DFT results

Q: What does RPBE give for the Tb<sub>4</sub>Co<sub>2</sub>C<sub>3</sub>(001) surface (P2/m, No. 10)?
A: The ΔE_H (RPBE) is -0.73 eV.

Task: estimate the RPBE result for the MnP-type MoAs(101) surface (slab: large).
Answer: ΔE_H (RPBE) -0.58 eV, ΔE_N (RPBE) -0.12 eV and ΔE_H* − ΔE_N* (RPBE) -0.45 eV

Task: estimate the RPBE result for the Ti<sub>6</sub>Ta<sub>3</sub>Au<sub>4</sub>C<sub>6</sub>(0001) surface (R-3m, No. 166) (slab: large).
Answer: ΔE_H (RPBE) 0.44 eV

Q: What does RPBE give for NiAs-type PtSb?
A: The ΔE_H (RPBE) is -0.03 eV.

Task: estimate the RPBE result for the (001) surface of Sr3Fe2O7 (I4/mmm).
Answer: ΔE_H (RPBE) -1.34 eV